Simulation summary

We ran PBEsol+DMFT on FeAlGe [I4mm] and found that its electronic specific heat coefficient is 26.181 mJ/(mol K²).
When ScAgS$_2$ [No. 113] is calculated with GGA-PBEsol, the S_298.15 is 128.96 J/(mol K).